First-principles data

HSEsol run on Na3Ca12Bi4Se3Br9 [Pm-3n] finished: total magnetic moment = 0.00 μB per formula unit
r2SCAN+rVV10 run on BaEuMnS3 [Cmcm] finished: magnetic moment per formula unit = 2.00 μB
HSE06 hybrid DFT run on MnFe3Co10 [Pm] (remark: another spin order may be lower) finished: total spin moment = 30.21 μB/formula unit
r2SCAN meta-GGA run on Zn(OH)2·H2O [P1] finished: magnetic moment = 0.00 μB per formula unit
r2SCAN meta-GGA run on IrPt7Ni2 [Cm] (remark: another spin order may be lower) finished: net magnetic moment = 2.92 μB per formula unit
r2SCAN meta-GGA run on Ca2Sc2O5 [P-1] finished: magnetic moment = 0.00 μB/formula unit
r2SCAN+rVV10 run on Si2S5 [C2/c] finished: magnetic moment = 0.00 μB/formula unit
r2SCAN meta-GGA run on AgBiO2 [C2/m] finished: magnetic moment = 0.00 μB per formula unit
r2SCAN meta-GGA run on Pd6SnSb [Fm-3m] finished: net magnetic moment per formula unit = 0.00 μB
r2SCAN+U run on manganotantalite (MnTa2O6) finished: net moment = 0.00 μB per formula unit
r2SCAN meta-GGA run on Mn3SiC [Cmcm] finished: net moment = 7.37 μB per formula unit
r2SCAN meta-GGA run on Tm4OsTe [Pnma] (remark: 4f moments left out) finished: magnetic moment = 0.00 μB per formula unit
r2SCAN meta-GGA run on BaZr16C12O8 [R-3m] finished: magnetic moment = 0.00 μB/formula unit
MVS run on MgRuPb2O6 [C2/m] (remark: another spin order may be lower) finished: total magnetic moment = 1.99 μB/formula unit
PBE+U run on Cu2ZnSnO4 [P-3m1] (remark: doubtful: the smearing may have much effect on the result) finished: total magnetic moment = 0.00 μB per formula unit
BEEF-vdW run on Mn4Ru8SbAs3 [Pm-3m] (remark: another spin order may be lower) finished: total spin moment = 15.94 μB per formula unit
r2SCAN+rVV10 run on CrPS2 [C2/m] finished: magnetic moment = 0.00 μB per formula unit
r2SCAN meta-GGA run on Pt2PdSn [P4/mmm] finished: net magnetic moment per formula unit = 0.00 μB
r2SCAN meta-GGA run on FeRu7 [Fm-3m] (remark: another spin order may be lower) finished: net moment = 2.01 μB per formula unit
r2SCAN meta-GGA run on Hf3ZrN2 [C2/m] finished: magnetic moment per formula unit = 0.00 μB
SOGGA run on Cu2Ni2TeO6 [C2/m] (remark: other calculations of this phase find no net moment) finished: magnetic moment = 3.93 μB per formula unit
r2SCAN+rVV10 run on Rb3Sn4Cl12 [Im-3] finished: net moment per formula unit = 0.00 μB
r2SCAN meta-GGA run on LiBa2AuO4 [P4/mmm] finished: total magnetic moment per formula unit = 0.00 μB
r2SCAN meta-GGA run on LaCeSbO2 [I4mm] finished: magnetic moment = 0.00 μB per formula unit
DFT (PBEsol) run on Ti4FeCo3 [P4/mmm] finished: net moment per formula unit = 1.95 μB
r2SCAN meta-GGA run on Fe4ZnGa3 [R-3m] (remark: another spin order may be lower) finished: magnetic moment = 9.96 μB/formula unit
HSE06 hybrid DFT run on Ni2HfO3(O2) [Pnnm] finished: net magnetic moment per formula unit = 0.00 μB
r2SCAN meta-GGA run on PrYMg4 [P4/nmm] (remark: 4f moments left out) finished: net moment = 0.15 μB/formula unit
r2SCAN meta-GGA run on Cs19InAs4S16F8 [Amm2] finished: total spin moment = 0.00 μB per formula unit
r2SCAN+rVV10 run on BaP3 [C2/m] finished: magnetic moment per formula unit = 0.00 μB
HSE06 hybrid DFT run on CaCu2Co2AuGe2O12 [Pnnn] finished: magnetic moment = 1.0 μB/formula unit
r2SCAN meta-GGA run on Ca(N3)2 [I422] finished: net magnetic moment = 0.00 μB/formula unit